Calculated properties

orthorhombic B₄LuTa (space group Immm, no. 71)
functional: DFT (r2SCAN)
magnitude of CQ(Ta): 849 MHz
highest pure quadrupole resonance frequency of tantalum: 181 MHz
B-site Vzz: -0.34 ×10²¹ V/m²
B quadrupolar asymmetry parameter ηQ: 0.97
magnitude of CQ(B): 0.330 MHz
highest pure quadrupole resonance frequency of boron: 0.189 MHz

orthorhombic Lu₂NiO₄ (space group Pbca, no. 61)
functional: r²SCAN+U
crystal density: 9.57 g cm⁻³
energy above the convex hull of competing phases: 83 meV atom⁻¹

trigonal GaLaO₆Te (space group P-31c, no. 163)
functional: DFT (r2SCAN)
highest polar longitudinal optical phonon frequency: 739 cm-1

cubic AgCu₃F₁₂K₄ (space group Im-3m, no. 229)
functional: DFT (r2SCAN)
conduction-band effective mass: 1.00 mₑ

rhombohedral ClErH (space group R-3m, no. 166), holes
functional: hybrid DFT (HSE06)
absolute Seebeck coefficient S(T = 300 K) at doping level N = 1e+18 cm⁻³: -22 μV/K
absolute Seebeck coefficient S(T = 300 K) at doping level N = 1e+19 cm⁻³: -22 μV/K
absolute Seebeck coefficient S(T = 300 K) at doping level N = 1e+20 cm⁻³: -20 μV/K
absolute Seebeck coefficient S(T = 300 K) at doping level N = 1e+21 cm⁻³: 6 μV/K

orthorhombic O₅Sc₂Zr (space group Cmcm, no. 63)
functional: DFT (r2SCAN)
shear modulus G: 66 GPa
Young's modulus (Y): 176 GPa

TiO₂ (100) [P4₂/mnm] covered by monoclinic Ga₂O₃ (100)
functional: r²SCAN+rVV10
interface separation energy: 0.819 J m-2
closest atomic contact across the interface: 1.88 Å
dipole-induced potential shift at the interface: -0.764 eV

rhombohedral Al₂GeO₆Zn (space group R3, no. 146), at the lattice parameters of Sc₂ZnGeO₆
functional: hybrid DFT (HSE06)
mean nearest-neighbor separation: 1.967 Å
average of the 6 shortest interatomic distances from the Al site: 2.039 Å

amorphous Ge38Ga30Te32
functional: r²SCAN+rVV10
remark: a learned potential made the glass
cv (harmonic, 100 K): 0.197 J g⁻¹ K⁻¹
cv (harmonic, 150 K): 0.234 J g⁻¹ K⁻¹
cv (harmonic, 200 K): 0.252 J g⁻¹ K⁻¹
cv (harmonic, 250 K): 0.261 J g⁻¹ K⁻¹
cv (harmonic, 300 K): 0.266 J g⁻¹ K⁻¹
cv (harmonic, 400 K): 0.272 J g⁻¹ K⁻¹

cubic Sn₃U (space group Pm-3m, no. 221)
functional: DFT (r2SCAN)
Sn 5p orbital occupancy per atom: 2.4
EF-referenced center of mass of the occupied Sn 5p partial DOS: -3.20 eV

monoclinic Ir₅Ta (space group C2/m, no. 12), at the lattice parameters of TaPt₅
functional: SOGGA
electronic DOS in a window of about ±0.2 eV centered on the Fermi energy: 0.921 states/eV per atom

trigonal AgF₆PbY (space group P-31c, no. 163)
functional: hybrid DFT (HSE06)
calculated band-gap energy: 5.13 eV